formula, symmetry, theory, result
BaTi2SnO6, P4/mmm, DFT-PBEsol, unit cell volume (10 atoms) 122.1 Å³; volume per atom 12.21 Å³
Ti6CuP2, P-62m, TM, unit cell volume 133.0 Å³; number of formula units Z 1
NaCuSe, P63/mmc, r²SCAN+rVV10, unit cell volume 116.7 Å³; number of formula units Z 2
CdSiBr6, R-3, r²SCAN+D3(BJ)-ATM, "unit cell volume (hexagonal axes, Z = 3) 640.4 Å³"